CeRuGe (P4/nmm); r2SCAN; total magnetic moment per atom 0.40 μB per atom
MgTaNbO6 (P3); PBE; crystallographic density D_x 6.05 g/cc; E_compound − E_competing phases 74 meV per atom; cohesive energy (E_coh) 6.65 eV atom⁻¹
Ba2CrS4 (No. 11); r2SCAN; largest atom-resolved magnetic moment 1.78 μB; magnetization 0.12 T; energy of the lowest non-ferromagnetic order relative to the ferromagnetic state 2 meV per magnetic atom
cubic perovskite caesium calcium fluoride; r2SCAN+rVV10; total magnetic moment per atom 0.00 μB per atom
Ti2Ag (No. 139), under biaxial strain of -1.5% in the (001) plane; PBEsol (remark: doubtful); distance from Ti to its farthest first-shell neighbor 2.901 Å
CsMg4Bi3 (No. 123); r2SCAN+rVV10; crystallographic density D_x 5.37 g/cc; E_compound − E_competing phases -57 meV per atom; cohesive energy (E_coh) 2.45 eV atom⁻¹
Mn5Co2Ga (No. 31); r2SCAN; energy of the lowest non-ferromagnetic order relative to the ferromagnetic state -72 meV per magnetic atom
MgNiI2 (No. 156); r2SCAN+rVV10; mean atomic volume 26.3 Å3/atom
layered α-lithium aluminium oxide; PET-OMAD-S (machine-learned potential); Hill shear modulus 96.80 GPa; Young's modulus (Voigt–Reuss–Hill average) 236.0 GPa; elastic constant C11 410.3 GPa; elastic constant C12 82.21 GPa; elastic constant C13 24.75 GPa; elastic constant C33 237.4 GPa
LuIr2B2 (No. 139); PBEsol; total magnetic moment per atom 0.00 μB per atom
In2BAs2Sb (No. 119); r2SCAN; crystallographic density D_x 5.672 g/cc; nearest-neighbor distance averaged over all atoms 2.471 Å; unit-cell edge length a 4.047 Å; c-axis length 18.30 Å; average nearest-neighbor distance at the 4-coordinate B site 2.285 Å
CsLi3S2 (No. 12), gap: G0W0; the Bethe-Salpeter equation (on r2SCAN's bands); singlet–triplet energy gap ΔE_ST 93.0 meV
K2NiP2 (No. 63); r2SCAN; high-frequency relative permittivity 7.41
MnMoN2 (P63/mmc); r2SCAN; energy lowering from the most stable collinear to a spiral spin structure 7.0 meV per magnetic atom; real-space periodicity of the spiral magnetic order 4 Å; deviation from collinearity of the nearest mutually rotated spins in the spin spiral 60 °; spin-spiral rotation angle per unit length 820 ° per nm
Cs2CrTe2 (No. 132); r2SCAN; crystallographic density D_x 4.31 g/cc; E_compound − E_competing phases 36 meV per atom; cohesive energy (E_coh) 2.77 eV atom⁻¹; D(E_F) 0.56 per eV per atom
Na2TaAsO6 (No. 148); PBE; lowest zone-centre optic mode frequency (negative when imaginary) 70.67 cm^-1
Li2PdH4 (No. 64); r2SCAN; mean atomic volume 9.2 Å3/atom
LiB4Se3 (No. 148); r2SCAN; crystallographic density D_x 3.59 g/cc; cohesive energy (E_coh) 4.54 eV atom⁻¹
UZrCo2 (No. 225); r2SCAN; mean atomic volume 17.6 Å3/atom
Ca2ScNbO6 (No. 146); r2SCAN; crystallographic density D_x 4.18 g/cc; E_compound − E_competing phases 19 meV per atom; cohesive energy (E_coh) 6.57 eV atom⁻¹
zircon-type lutetium vanadate (No. 141); r2SCAN; direction-averaged hole mass m_h (harmonic mean) 6.862 m_0
Cs2CuMnF6 (No. 139); r2SCAN+U; total magnetic moment per atom 0.60 μB per atom
Cr5O12 (R32); r2SCAN+U; heat of formation -1.77 eV atom⁻¹ [observed: Cr5O12 (Pbcn): formation enthalpy -2935.1 kJ/mol (298 K)]
vacancy-ordered double perovskite cesium hexachlorotellurate(IV); PBE; heat of formation -1.37 eV atom⁻¹